## As₂BeCs₂ (C2/c)
HSEsol results
calculated electronic band gap: 0.97 eV